Simulation summary

1. CuNi3Co2 (space group P4/mmm, #123): PBEsol a 2.450 Å, lattice parameter c 10.52 Å, ρ 9.405 g/cm³, mean NN distance 2.429 Å, avg. distance from Cu to its 12 NNs 2.488 Å
2. AlGa7N5As3 (space group P1, #1), point defect Cd_Ga (site 7 of 7), on 1 of 14 sublattice sites: r2SCAN a 3.460 Å, cell length b 6.023 Å, lattice parameter c 12.19 Å, mean dopant–neighbour distance over the 3 closest atoms 2.295 Å, volume change per atom 1.450 %